Simulation summary

We ran PBEsol on rock-salt ZrN (Fm-3m) (at 10 GPa) (remark: doubtful) and found that its resistivity at 300 K is 9.7 μΩ cm. Experiment gives ZrN (NaCl type, Fm-3m) at ambient pressure a resistivity of 13.6 μΩ cm (298 K).
We ran r²SCAN on RhSiP$_{3}$ (P2$_{1}$) and found that its density is 4.66 g/cm³, its cohesive energy is 4.49 eV/atom and its states at Fermi level is 0.265 per eV per atom.
We ran r²SCAN on orthorhombic PtSi (Pnma) and found that its density is 12.29 g/cm³, its energy above competing phases is -32 meV/atom, its cohesive energy is 5.86 eV/atom and its states at Fermi level is 0.22 per eV per atom. In experiments on it, the density is 12.394 g/cm³ (MnP type, X-ray density).
We ran PBEsol on magnesium carbodiimide (R-3m) and found that its volume is 10.9 Å³ per atom.
When Bi$_{2}$MoO$_{6}$ (Fmm2) is calculated with HSE06, the energy of formation is -1.53 eV per atom.
When YSeS (P2$_{1}$/c) is calculated with r²SCAN+rVV10, the energy of formation is -1.94 eV per atom.
When PdTiF6 (R-3) is calculated with HSE06, the volume is 15.3 Å³ per atom.
When HfMoCO (P3m1) is calculated with PET-OMAD-S (machine-learned potential), the volume is 11.1 Å³ per atom.
When W$_{4}$MoN$_{5}$ (P-6m2) (+1% [0001] uniaxial strain) is calculated with r²SCAN, the density of states within about 0.2 eV of the Fermi level is 0.513 states/eV per atom, the energy relative to the unstrained cell is 1.734 meV/atom and the uniaxial stress, positive in tension is 5.958 GPa.
When TaWGe$_{2}$Si$_{2}$(100) (C2/m) (t$_{film}$ = 4.1 Å) is calculated with PBE, the work function is 4.40 eV.
When Sr$_{2}$CuO$_{4}$ (I4/mmm) is calculated with r²SCAN+rVV10, the net moment is 0.00 μB per atom.
We ran r²SCAN on TmRh6P4 (P-6) (remark: 4f levels left out) and found that its theoretical band gap is 0.00 eV.
When TaWMoIr (F-43m) is calculated with WC, the theoretical band gap is 0.00 eV.
When CsYHgSe$_{3}$ (Cmcm) is calculated with r²SCAN, the electronic permittivity is 5.62.
We ran r²SCAN on CaTi$_{3}$Bi$_{4}$ (Fmmm) and found that its density is 8.68 g/cm³, its energy above competing phases is -52 meV/atom, its cohesive energy is 3.62 eV/atom and its states at Fermi level is 0.34 per eV per atom.
We ran r²SCAN on BaZn2 (Imma) and found that its density is 5.76 g/cm³, its cohesive energy is 1.86 eV/atom and its states at Fermi level is 0.54 per eV per atom.
When Al3P2As (P3m1) is calculated with PBEsol, the static permittivity is 10.8.
When NaLiPd (Pnma) is calculated with r²SCAN, the density is 4.09 g/cm³, the energy above competing phases is 153 meV/atom, the cohesive energy is 2.37 eV/atom and the states at Fermi level is 0.18 per eV per atom.
When ZnTiS2Cl2 (P-3m1) is calculated with HSEsol, the theoretical least direct gap is 1.18 eV and the density is 3.26 g/cm³.
When magnesium germanium nitride (R-3m) is calculated with PET-MAD-S 1.6 (machine-learned potential), the lowest optical phonon at the zone centre (negative if imaginary) is 223.6 cm⁻¹, the mean lattice thermal conductivity at 300 K is 20.53 W/(m K), the lattice thermal conductivity across the c axis at 300 K is 22.28 W/(m K), the lattice thermal conductivity along the c axis at 300 K is 17.03 W/(m K) and the mean lattice thermal conductivity at 300 K with a single isotope of each element is 21.71 W/(m K).
When LuRu$_{2}$Si$_{2}$ (I4/mmm) is calculated with LAK, the energy of formation is -0.90 eV per atom.
We ran r²SCAN+rVV10 on AgHgCl$_{4}$ (P2$_{1}$/c) and found that its density is 4.99 g/cm³, its energy above competing phases is 30 meV/atom, its cohesive energy is 2.21 eV/atom and its states at Fermi level is 0.19 per eV per atom.
When Mg$_{4}$Ag$_{4}$SbAs$_{3}$ (P-43m) is calculated with LDA (remark: doubtful: it includes the strain energy of another functional's geometry), the energy of mixing from MgAgSb and MgAgAs in the F-43m structure is 11.84 meV/atom.
We ran PBEsol on AuCsBr3 (I4/mmm, tetragonal) (constrained to the CsAuI3 lattice) (remark: doubtful) and found that its theoretical band gap is 1.16 eV. Experiment gives unstrained AuCsBr3 (I4/mmm) a band gap of 1.6 eV.